Simulation summary

We ran r2SCAN on CoNi2InB (P4/mmm) and found that its interband contribution to ε2 at 3 eV is 7.3 and its interband contribution to ε2 at 5 eV is 10.

We ran r2SCAN on Y2Ru2Al (Immm, No. 71) and found that its interband contribution to ε2 at 0.5 eV is 52, its interband contribution to ε2 at 0.75 eV is 47, its interband contribution to ε2 at 1 eV is 46, its interband contribution to ε2 at 1.25 eV is 33, its interband contribution to ε2 at 1.5 eV is 23 and its interband contribution to ε2 at 2 eV is 16.

When Ti2CuSb3 (P-4m2, No. 115) is calculated with r2SCAN, the interband contribution to ε2 at 3 eV is 21 and the interband contribution to ε2 at 5 eV is 9.6.

We ran r2SCAN on YPd6Ge (P4/mmm, No. 123) and found that its interband contribution to ε2 at 3 eV is 18 and its interband contribution to ε2 at 5 eV is 8.5.